First-principles data

r2SCAN+rVV10 predicts that Hg$_{3}$H$_{2}$As$_{2}$O$_{8}$ (C2/c, no. 15) has a unit cell volume of 796.2 Å³ and a number of formula units Z of 4.
SevenNet-l3i5 (machine-learned potential) gives NiPdCoFe (Pmmm, no. 47) a unit cell volume of 49.14 Å³ and a number of formula units Z of 1.
SevenNet-l3i5 (machine-learned potential) gives RhSnF$_{6}$ (R-3, no. 148) a unit cell volume (hexagonal axes, 24 atoms) of 339.0 Å³.
HSEsol gives BiRb$_{3}$S$_{3}$ (P2$_{1}$3, no. 198) a unit cell volume (28 atoms) of 933.8 Å³.
SevenNet-l3i5+D3(BJ) (machine-learned potential) predicts that PbLaO$_{2}$Br (I4mm, no. 107) has a unit cell volume of 220.5 Å³ and a number of formula units Z of 2.
r2SCAN meta-GGA predicts that Ba8Au5 (C2/m) has a unit cell volume (52 atoms) of 2140 Å³.
HSE06 hybrid DFT predicts that Pd$_{2}$CoMgB (P4/mmm, no. 123) has a unit cell volume of 64.93 Å³ and a number of atoms in the cell of 5.
r2SCAN+D3(BJ)-ATM gives CsAuBr6 (R-3) a unit cell volume (hexagonal axes) of 778.3 Å³ and a number of formula units Z of 3.
PET-OMat-S (machine-learned potential) gives ordered Li$_{9}$Si$_{2.5}$Ge$_{1.5}$ (P3m1, no. 156) a unit cell volume (26 atoms) of 393.7 Å³.
DFT (PBEsol) predicts that Hf$_{2}$GeN (P6$_{3}$/mmc, no. 194) has a unit cell volume (Z = 2) of 119.3 Å³.
r2SCAN+U gives brownmillerite-type dicalcium ferrite a unit cell volume of 447.8 Å³ and a number of atoms in the cell of 36.
HISS predicts that WIrO$_{4}$ (I4$_{1}$md, no. 109) has a unit cell volume (Z = 4) of 261.4 Å³.
PBEsol+D3(BJ)-ATM predicts that LaAu2Ge2 (Fmmm) has a unit cell volume of 395.2 Å³ and a number of atoms in the cell of 20.
WC predicts that fcc gold has a unit cell volume of 68.48 Å³ and a number of atoms in the cell of 4.
RPBE gives BaSiO3 (Amm2) a unit cell volume of 141.0 Å³ and a number of formula units Z of 2.
MACE-MPA-0 (machine-learned potential) gives MgZn3O4 (Pm) a unit cell volume of 98.69 Å³ and a number of formula units Z of 1.
r2SCAN+rVV10 predicts that BaSrPdGa (R3m) has a unit cell volume (hexagonal axes, 12 atoms) of 427.2 Å³ and a volume per atom of 35.60 Å³.
r2SCAN meta-GGA predicts that Ni$_{2}$Ti$_{2}$Mg (P4/mbm, no. 127) has a unit cell volume of 145.8 Å³ and a number of formula units Z of 2.
DFT (PBEsol) predicts that In$_{5}$As$_{4}$Sb (R3m, no. 160) has a unit cell volume (hexagonal axes) of 883.4 Å³, a number of formula units Z of 3 and a volume per atom of 29.45 Å³.
r2SCAN meta-GGA predicts that Ti$_{3}$HfN (Pmn2$_{1}$, no. 31) has a unit cell volume of 155.5 Å³ and a number of atoms in the cell of 10.
HSE06 hybrid DFT predicts that Bi$_{3}$TeO$_{9}$B (P6$_{3}$, no. 173) has a unit cell volume (28 atoms) of 397.6 Å³.
PBE+D3(BJ) gives Sn$_{3}$PbO$_{4}$ (Amm2, no. 38) a unit cell volume of 289.8 Å³ and a number of atoms in the cell of 16.
MACE-MPA-0+D3(BJ) (machine-learned potential) predicts that InTl$_{2}$Cs$_{3}$O$_{6}$ (C2/m, no. 12) has a unit cell volume of 433.9 Å³ and a number of atoms in the cell of 24.
r2SCAN meta-GGA predicts that BeZrP$_{2}$ (I-42d, no. 122) has a unit cell volume of 328.8 Å³ and a number of atoms in the cell of 16.